First-principles data

Calculations on Co2FeCl6 (Ibam) with r2SCAN+U+rVV10 yield an energy of formation of -1.02 eV/atom.

With hybrid DFT (HSE06), we obtain for Cd4AsPAt2 (I-4) an energy of formation of -0.49 eV/atom.

Calculations on KAuNpSe3 (Cmcm) with r2SCAN+rVV10 yield an energy of formation of -1.27 eV/atom.

With r2SCAN+rVV10, we obtain for C₁₀H₁₄Cl₂F₅N₃Ti (C2/c) an energy of formation of -0.57 eV/atom.

With DFT (r2SCAN), we obtain for Zr₂Co₃ (Fdd2) an energy of formation of -0.16 eV/atom.

With DFT (LDA), we obtain for Sc5C3N (P63mc) (remark: doubtful: it includes the strain energy of another functional's geometry) an energy of formation of -0.72 eV/atom.

With DFT (PBEsol), we obtain for Cd₄Zn₄Se₇Te (Pmm2) an energy of formation of -0.56 eV/atom.

With DFT (r2SCAN), we obtain for La₅Sc (R32) an energy of formation of 0.03 eV/atom.

With DFT (r2SCAN), we obtain for KNa₃Zn₂Ge₂ (Pm) an energy of formation of -0.18 eV/atom.

With DFT (r2SCAN), we obtain for PaTc2Al (P4/mmm) an energy of formation of -0.42 eV/atom.

With r2SCAN+SOC, we obtain for In₃P₂Sb (I4/mmm) an energy of formation of -0.01 eV/atom.

With DFT (r2SCAN), we obtain for Ba₁₃GeO₁₄ (P2₁/m) an energy of formation of -2.66 eV/atom.

Calculations on Ti₄Cr₂Ge₃C₃ (C2/c) with DFT (r2SCAN) yield an energy of formation of -0.59 eV/atom.

Calculations on TlHgCdCl₅ (C2/c) with r2SCAN+rVV10 yield an energy of formation of -1.12 eV/atom.

With r2SCAN+rVV10, we obtain for Au₄(Se₂)₂(S₂O₆)Se₂ (P1̄) an energy of formation of -0.53 eV/atom.

Calculations on Re₂MoS₃Se₂Te (Cm) with r2SCAN+rVV10 yield an energy of formation of -0.48 eV/atom.